Simulation summary

1. tetragonal LaNiRhP2 (P4/nmm, No. 129): r2SCAN bulk modulus K 151 GPa
2. triclinic LiH2C5O4 (P-1, No. 2), free carriers (electrons): HSE06 + spin-orbit coupling (remark: The electrons are so heavy that they may hop rather than move in bands, which the calculation assumes) 600 K Seebeck coefficient when doped to 1e+18 carriers per cubic centimeter -753 μV/K, 600 K Seebeck coefficient when doped to 1e+19 carriers per cubic centimeter -555 μV/K, 600 K Seebeck coefficient when doped to 1e+20 carriers per cubic centimeter -356 μV/K, 600 K Seebeck coefficient when doped to 1e+21 carriers per cubic centimeter -149 μV/K
3. Fe6O7F5 (C2): r²SCAN+U cell volume per atom 10.9 A^3/atom
4. KTlO2 (P63/mmc), on the lattice of KInO2: AM05 relative permittivity ε_r (electronic contribution, averaged over directions) 4.648, static refractive index n(0) averaged over directions 2.156
5. monoclinic TlGaCl2F4 (C2/m, No. 12): r²SCAN+D3(BJ)-ATM lowest Γ-point phonon frequency excluding acoustic modes (imaginary reported as negative) 82.03 1/cm, relative permittivity ε_r (electronic contribution, averaged over directions) 3.229, static refractive index n(0) averaged over directions 1.797
6. rhombohedral CrMo2Te4Se2 (R3m, No. 160): r²SCAN+rVV10 N(E_F) with SOC 0.24 per eV per atom
7. triclinic CuPtF6 (P-1, No. 2), (01-1) surface, top layer half a plane of F, then half a plane of F and 2 F, from the bulk band edges: HSE06 surface ionization potential (IP) 9.59 eV
8. Li2CuO2 (Immm): HSE06 calculated VBM–CBM gap 3.47 eV